Calculations on a Mg monovacancy in tetragonal ordered Mg₀.₅Cd₀.₅Te (space group I-42d) with DFT-HSE06 (remark: further charges may be stable) yield a transition level (2+/0) above E_v of 0.50 eV, a transition level (2+/0) below E_c of 1.95 eV, a transition level (0/2-) above E_v of 0.94 eV and a transition level (0/2-) below E_c of 1.51 eV.
With DFT-HSE06, we obtain for a H interstitial in β-RbSmMo₂O₈ (remark: 4f levels left out) a donor level (+/0) above E_v of 3.71 eV, a donor level (+/0) below E_c of 1.40 eV, an acceptor level (0/-) above E_v of 4.92 eV and an acceptor level (0/-) below E_c of 0.19 eV.
Calculations on F vacancy in PNF2 (space group Cmc21) with DD-RSH-CAM (remark: further charges may be stable) yield a donor level (+/0) above E_v of 3.81 eV, a donor level (+/0) below E_c of 6.83 eV, an acceptor level (0/-) above E_v of 6.02 eV and an acceptor level (0/-) below E_c of 4.61 eV.
Calculations on an Y interstitial in cubic Y₃Cu₃Sb₄ (space group I-43d) with r2SCAN with HSE06 band edges yield a triple donor level (3+/2+) above E_v of 0.41 eV and a triple donor level (3+/2+) below E_c of 0.21 eV.